Sc4RuRh in P4/mmm, tetragonal by r2SCAN meta-GGA → rms Fermi velocity 2.91 ×10⁵ m/s, highest plasma frequency 3.19 eV
Sr5Pt2Ga5 in C2/m, monoclinic by r2SCAN meta-GGA → width of hyperbolic range 0.00 eV, mean interband ε2 from 800 to 2500 nm 30
HfScCo in Ima2 by r2SCAN+SOC (remark: doubtful) → energy of mixing from Sc2Co and Hf2Co in the I4/mcm structure 30.04 meV/atom
HgSnSe in R3m by r2SCAN + SOC → r2SCAN gap with the coupling 1.42 eV
(210) full-Heusler ScCo2Si surface by r2SCAN meta-GGA → surface energy 2.2 J/m²
GeAsSe in Pnna, orthorhombic by r2SCAN+rVV10 → formation energy -0.2 eV per atom
Tl2ZrF6 in P42/mnm by r2SCAN + SOC → valence spin splitting 0.00 meV, valence spin splitting coefficient α 0.00 eV Å, conduction spin splitting 0.00 meV, conduction spin splitting coefficient α 0.00 eV Å
Sr3B2Se6 in C2/c, monoclinic, temperature: 600 K by r2SCAN+rVV10 → lattice thermal conductivity (a) 0.74 W/(m K), lattice thermal conductivity (b) 0.69 W/(m K), lattice thermal conductivity (c) 0.61 W/(m K)